DFT results

Crystal	Space group	Case	Method	Remark	Result
LaGaSi$_2$	P$\bar{3}$m1, no. 164	on the lattice of LaAlSi2	PET-MAD-S 1.6 (machine-learned potential)	without LO-TO splitting	highest phonon wavenumber at q = 0 (without LO–TO splitting) 360 cm⁻¹
Cs$_2$GeP$_2$	Ibam, no. 72	-3.6% biaxial strain in the (100) plane	DFT (r2SCAN)	-	softest optical mode frequency at q = 0 (negative if unstable) 41.76 cm⁻¹
Nb$_5$Tl$_2$Te$_2$	P4/mmm, no. 123	-	r²SCAN+rVV10	-	ρ 9.19 g/cm^3; cohesive energy of the solid 5.03 eV/atom; density of states at the Fermi energy 0.889 per eV per atom
Na$_2$PtC$_2$	P$\bar{3}$m1, no. 164	at 600 K	DFT (r2SCAN)	-	median v$_g$ (heat carriers, highest-κ direction) 6.7 km s⁻¹; median relaxation time τ of the heat carriers in the direction of maximum thermal conductivity 2.2 ps
RbKPdS$_2$	Imm2, no. 44	-	hybrid DFT (HSE06)	-	calculated E$_{gap}$ 2.26 eV
SrPbGe$_2$O$_6$	Fm$\bar{3}$m, no. 225	-	MACE-MPA-0 (machine-learned potential)	-	aggregate compressional wave velocity V$_P$ 6.332 km s⁻¹; transverse wave speed c$_T$ in a polycrystalline solid 3.654 km s⁻¹; Debye characteristic temperature from elastic data 530.9 K
SrTiSi$_3$O$_9$	P$\bar{6}$c2, no. 188	at 600 K	DFT (r2SCAN)	-	median MFP of heat-carrying phonons 2.4 nm; median group speed of heat-conducting phonon modes 2.9 km s⁻¹; median τ$_{ph}$ (heat carriers) 1.1 ps
BaNi$_2$P$_2$	I4/mmm, no. 139	at 3 GPa	CHGNet 0.3.0 (machine-learned potential)	-	softest optical mode frequency at q = 0 (negative if unstable) 90.23 cm⁻¹
Ba$_2$Cu(PO$_4$)$_2$	C2/m, no. 12	-	DFT (r2SCAN)	-	root-mean-square displacement of Ba along one axis at 0 K 0.037 Å; root-mean-square displacement of Cu along one axis at 0 K 0.041 Å; root-mean-square displacement of P along one axis at 0 K 0.042 Å; root-mean-square displacement of O along one axis at 0 K 0.061 Å
NaCl-type InTe	-	-	DFT (PBEsol)	-	density of states within about 0.4 eV of the Fermi energy 0.405 states/eV per atom
V$_3$Mo$_2$Cr$_2$	C2/m, no. 12	-	DFT (r2SCAN)	-	orbital-resolved DOS at E$_F$ for V 3d (eV⁻¹ per V atom) 0.75; orbital-resolved DOS at E$_F$ for Mo 4d (eV⁻¹ per Mo atom) 0.34; orbital-resolved DOS at E$_F$ for Cr 3d (eV⁻¹ per Cr atom) 0.52
BaAu$_2$Al	Pnma, no. 62	-	DFT (r2SCAN)	-	mean atoms-in-molecules (AIM) charge on Ba 1.33 e; mean atoms-in-molecules (AIM) charge on Au -1.52 e; mean atoms-in-molecules (AIM) charge on Al 1.71 e
Al$_2$GeBr$_8$	C2/m, no. 12	-	r²SCAN+rVV10	-	root-mean-square displacement of Al along one axis at 0 K 0.058 Å; root-mean-square displacement of Ge along one axis at 0 K 0.056 Å; root-mean-square displacement of Br along one axis at 0 K 0.058 Å
La3Zn4Si2	P-62m	-	DFT (r2SCAN)	-	density of states within about 0.2 eV of the Fermi energy 0.520 states/eV per atom; Voigt–Reuss–Hill shear modulus 22.43 GPa; polycrystalline Young's modulus (Hill) 60.49 GPa; elastic stiffness c11 71.77 GPa; elastic stiffness c12 58.77 GPa; elastic stiffness c13 56.58 GPa
NbIr$_2$Co	Amm2, no. 38	-	rMS-RPBEl	-	density of states within about 0.2 eV of the Fermi energy 0.579 states/eV per atom
Fe$_8$Al$_2$Si	C2/m, no. 12	(100) facet, 10.0 Å film	DFT (PBEsol)	-	surface energy σ 2.67 J/m^2
BaHfSb2	R-3m	-	r²SCAN+rVV10	-	compression modulus 56 GPa
Mn2Cd5Ga	Pbam	on the lattice of Mn2Zn5Ga	DFT (PBEsol)	-	aggregate compressional wave velocity V$_P$ 6.103 km s⁻¹; transverse wave speed c$_T$ in a polycrystalline solid 2.908 km s⁻¹; Debye characteristic temperature from elastic data 412.6 K
Sc$_6$Zn$_2$CN	Fm$\bar{3}$m, no. 225	-	DFT (r2SCAN)	-	magnetization 0.066 T; spin polarization of the density of states at the Fermi level -78 %
Fr$_3$AmF$_8$	I4/mmm, no. 139	-	DFT (r2SCAN)	-	magnitude of the Am spin magnetic moment with spin-orbit coupling 3.61 Bohr magnetons; total spin magnetization with SOC 3.83 μB per formula unit
TiNi$_3$Al$_2$	P$\bar{3}$m1, no. 164	-	DFT (r2SCAN)	-	mean atoms-in-molecules (AIM) charge on Ti 1.41 e; mean atoms-in-molecules (AIM) charge on Ni -1.61 e; mean atoms-in-molecules (AIM) charge on Al 1.70 e
Ti$_3$Cu$_2$Au$_2$	I4/mmm, no. 139	-	DFT (r2SCAN)	-	plasma energy ħω_p 3.27 eV; rms band velocity at the Fermi level 4.27 ×10⁵ m/s; ρλ 20.2 ×10⁻¹⁶ Ω m²; ħω_p,min 2.19 eV; ħω_p (max) 3.69 eV; best-axis ρλ 15.9 ×10⁻¹⁶ Ω m²
Ag$_2$TaV$_2$S$_6$	P$\bar{1}$, no. 2	-	DFT (r2SCAN)	-	maximum spin moment within an atomic sphere 1.82 Bohr magnetons
ZnGaCr$_4$S$_8$	F$\bar{4}$3m, no. 216	-	DFT (PBEsol)	-	electron-phonon resistivity at 300 K 68.0 μΩ·cm